Computed values

copper hydrogen phosphate (CuHPO4) (R-3, no. 148) | r²SCAN shifted to the HSE06 gap | direct absorption edge (α = 1 μm⁻¹) 4.23 eV | theoretical absorption onset energy minus bandgap 0.05 eV | direct absorption edge (α = 10 μm⁻¹) 4.62 eV | absorption coefficient at 589 nm from direct transitions 0.00 per μm | theoretical maximum power conversion efficiency of a 0.5 μm thick solar cell from direct absorption 0.0 %
Ge2 In1 Na1 O6 (C2/c, no. 15) | r²SCAN shifted to the HSE06 gap | direct absorption edge (α = 1 μm⁻¹) 4.68 eV | theoretical absorption onset energy minus bandgap 0.31 eV | direct absorption edge (α = 10 μm⁻¹) 5.57 eV | absorption coefficient at 589 nm from direct transitions 0.00 per μm | theoretical maximum power conversion efficiency of a 0.5 μm thick solar cell from direct absorption 0.0 %
SrSiH6 (R-3m) | r²SCAN shifted to the HSE06 gap | direct absorption edge (α = 1 μm⁻¹) 3.95 eV | theoretical absorption onset energy minus bandgap 1.02 eV | direct absorption edge (α = 10 μm⁻¹) 4.97 eV | absorption coefficient at 589 nm from direct transitions 0.00 per μm | theoretical maximum power conversion efficiency of a 0.5 μm thick solar cell from direct absorption 0.0 %
RbNa2VCl6 (R3) | r²SCAN+U+rVV10 shifted to the HSE06 gap | direct absorption edge (α = 1 μm⁻¹) 3.14 eV | theoretical absorption onset energy minus bandgap 0.12 eV | direct absorption edge (α = 10 μm⁻¹) 5.62 eV | absorption coefficient at 589 nm from direct transitions 0.00 per μm | theoretical maximum power conversion efficiency of a 0.5 μm thick solar cell from direct absorption 0.9 %
C4H9NO2 (C2/c, no. 15) | r²SCAN+rVV10 shifted to the HSE06 gap | direct absorption edge (α = 1 μm⁻¹) 6.98 eV | theoretical absorption onset energy minus bandgap 0.20 eV | direct absorption edge (α = 10 μm⁻¹) 7.78 eV | absorption coefficient at 589 nm from direct transitions 0.00 per μm | theoretical maximum power conversion efficiency of a 0.5 μm thick solar cell from direct absorption 0.0 %
C3H4LiN7O (P-1, no. 2) | r²SCAN+rVV10 shifted to the HSE06 gap | direct absorption edge (α = 1 μm⁻¹) 5.75 eV | theoretical absorption onset energy minus bandgap 0.79 eV | direct absorption edge (α = 10 μm⁻¹) 5.76 eV | absorption coefficient at 589 nm from direct transitions 0.00 per μm | theoretical maximum power conversion efficiency of a 0.5 μm thick solar cell from direct absorption 0.0 %
Ba1 Cl1 O4 Tc1 (C2/m, no. 12) | r²SCAN shifted to the HSE06 gap | direct absorption edge (α = 1 μm⁻¹) 3.24 eV | theoretical absorption onset energy minus bandgap 0.34 eV | direct absorption edge (α = 10 μm⁻¹) 3.47 eV | absorption coefficient at 589 nm from direct transitions 0.00 per μm | theoretical maximum power conversion efficiency of a 0.5 μm thick solar cell from direct absorption 2.6 %
F1 I1 O1 Ra2 (C2/m, no. 12) | r²SCAN+rVV10 shifted to the HSE06 gap | direct absorption edge (α = 1 μm⁻¹) 4.23 eV | theoretical absorption onset energy minus bandgap 0.46 eV | direct absorption edge (α = 10 μm⁻¹) 5.35 eV | absorption coefficient at 589 nm from direct transitions 0.00 per μm | theoretical maximum power conversion efficiency of a 0.5 μm thick solar cell from direct absorption 0.0 %
post-perovskite NaZnF3 (Cmcm) | r²SCAN shifted to the HSE06 gap | direct absorption edge (α = 1 μm⁻¹) 7.85 eV | theoretical absorption onset energy minus bandgap 1.09 eV | direct absorption edge (α = 10 μm⁻¹) 8.40 eV | absorption coefficient at 589 nm from direct transitions 0.00 per μm | theoretical maximum power conversion efficiency of a 0.5 μm thick solar cell from direct absorption 0.0 %
Ca3 Cu3 O16 P4 (P2_1/c, no. 14) | r²SCAN shifted to the HSE06 gap | direct absorption edge (α = 1 μm⁻¹) 3.99 eV | theoretical absorption onset energy minus bandgap 0.11 eV | direct absorption edge (α = 10 μm⁻¹) 4.35 eV | absorption coefficient at 589 nm from direct transitions 0.00 per μm | theoretical maximum power conversion efficiency of a 0.5 μm thick solar cell from direct absorption 0.0 %
Br6 K1 Pa1 Tl1 (P-31c, no. 163) | r²SCAN+rVV10 shifted to the HSE06 gap | direct absorption edge (α = 1 μm⁻¹) 4.61 eV | theoretical absorption onset energy minus bandgap 1.29 eV | direct absorption edge (α = 10 μm⁻¹) 5.54 eV | absorption coefficient at 589 nm from direct transitions 0.00 per μm | theoretical maximum power conversion efficiency of a 0.5 μm thick solar cell from direct absorption 0.1 %
C12H14Br2SiZr (C2/c, no. 15) | r²SCAN+rVV10 shifted to the HSE06 gap | direct absorption edge (α = 1 μm⁻¹) 3.56 eV | theoretical absorption onset energy minus bandgap 0.04 eV | direct absorption edge (α = 10 μm⁻¹) 4.08 eV | absorption coefficient at 589 nm from direct transitions 0.00 per μm | theoretical maximum power conversion efficiency of a 0.5 μm thick solar cell from direct absorption 1.0 %